According to PBE+U, Ag2NiCr3O8 (R-3m) (remark: another spin order may be lower) has a total spin moment of 7.99 μB/formula unit.
According to DFT-r2SCAN, AgInS₂ (AIS) (R3̄m) has a total magnetic moment of 0.00 μB per formula unit.
At the DFT-r2SCAN level, KAg₃S₂ (P3̄m1) shows a net moment of 0.00 μB/formula unit.
According to DFT-HSE06, Fe9Al2Pt (P-3m1) (remark: another spin order may be lower) has a magnetic moment of 26.18 μB per formula unit.
According to TM, Pd2Fe7 (P-31m) (remark: another spin order may be lower) has a total magnetic moment of 20.03 μB/formula unit.
At the HSEsol level, Nb₈Mo₆O₇ (P4/mmm) shows a magnetic moment of 0.00 μB/formula unit.
At the DFT-r2SCAN level, Cs₄KHg₃F₁₂ (Im3̄m) shows a magnetic moment of 1.0 μB per formula unit.
At the r2SCAN+rVV10 level, BaCeAs₂ (R3̄m) shows a total spin moment per formula unit of 0.00 μB.
According to r2SCAN+U, FeTiSbO₆ (P4₂nm) has a magnetic moment of 0.00 μB/formula unit.
According to DFT-r2SCAN, Li₂PtH₆ (lithium hexahydridoplatinate(IV)) (Fm3̄m) has a total spin moment of 0.00 μB/formula unit.
At the r2SCAN+rVV10 level, Y₂Zr₅O₁₂S (P2₁/m) shows a magnetic moment of 0.00 μB/formula unit.
At the DFT-r2SCAN level, HfTi₄Nb₂Ga₂ (I4/mmm) shows a net magnetic moment of 0.00 μB per formula unit.
According to HISS, VSnS₄ (Pmn2₁) (remark: another spin order may be lower) has a total magnetic moment per formula unit of 1.00 μB.
According to DFT-r2SCAN, orthorhombic copper germanium selenide (Imm2) has a total magnetic moment of 0.00 μB/formula unit.
According to r2SCAN+rVV10, Li₄HgBi₃ (P4/mmm) has a magnetic moment of 0.00 μB/formula unit.
At the AM05 level, B20 CoSi (P213) shows a total magnetic moment of 0.00 μB per formula unit.